DFT results

compound & space group & system & functional & remark & result & measured \\
\hline
Ti$_3$O & P$\bar{3}$1c & - & DFT-r2SCAN & - & ε$_2$^inter(3 eV) 15; ε$_2$^inter(5 eV) 6.8 & - \\
Ca2Ir3Al9 & Cmcm & (001) surface, ending in 2 Al over Al & DFT-r2SCAN & - & work function Φ 4.49 eV & - \\
Ca$_2$MgNBi & P4/mmm & - & DFT (LDA) & - & lowest optical-branch frequency at the BZ center (negative for an imaginary mode) 89.91 cm^-1 & - \\
NaBi(CO3)2 & C2/c & - & DFT-HSE06 & - & computed band gap E$_g$ 5.45 eV & - \\
WRuIr$_2$ & Ama2 & - & DFT-r2SCAN & - & ε$_2$^inter(3 eV) 39; ε$_2$^inter(5 eV) 14 & - \\
beta-silicon nitride & - & aluminum on the silicon site & DFT-HSE06 & further charges may be stable & luminescence band width at room temperature for capture of an electron by the defect with charge 0 0.66 eV & - \\
HfTi$_5$C$_4$ & P3m1 & under an applied pressure of 8 GPa & DFT-HSE06 & - & mean atomic volume 12.0 Å3/atom & - \\
wurtzite ZnTe & P63mc & -2.4% biaxial strain in the (10-10) plane & DFT-r2SCAN & - & electron effective mass 0.20 m0 & unstrained ZnTe (F-43m): electron mass = 0.12 m_e (weighted average over directions) \\
MnCo$_2$Pt$_5$Ni$_2$ & P2/m & - & PBEsol+DMFT & - & computed band gap E$_g$ 0.00 eV & - \\
C$_{14}$H$_{12}$N$_6$O$_6$Zn & P2$_1$/c & - & DFT-r2SCAN & - & electronic band gap at the r2SCAN level without SOC 2.38 eV & - \\
BaCo$_3$(P$_2$O$_7$)$_2$ & P2$_1$/c & - & r2SCAN+U & - & per-axis rms displacement of Ba atoms from equilibrium at 0 K 0.038 Å; per-axis rms displacement of Co atoms from equilibrium at 0 K 0.043 Å; per-axis rms displacement of P atoms from equilibrium at 0 K 0.040 Å; per-axis rms displacement of O atoms from equilibrium at 0 K 0.057 Å & - \\
Hf2Mn3Al & R-3m & - & DFT-r2SCAN & - & Hf 5d partial density of states at the Fermi level per eV per Hf atom 1.06; Mn 3d partial density of states at the Fermi level per eV per Mn atom 0.58; Al 3p partial density of states at the Fermi level per eV per Al atom 0.23 & - \\